Simulation summary

When beta-Nb3Br8 is calculated with SCAN (remark: in its own antiferromagnetic order), the net magnetic moment is 0.00 μB/formula unit.
When MnRuNi2Al4 (P4/mmm, #123) is calculated with HISS (remark: another spin order may be lower), the net magnetic moment is 3.07 μB/formula unit.
When MnPt5 (Amm2, #38) is calculated with HSE06 (remark: another spin order may be lower), the net magnetic moment is 1.40 μB/formula unit.
When LiScRhSn (F-43m, #216) is calculated with PBE, the net magnetic moment is 0.00 μB/formula unit.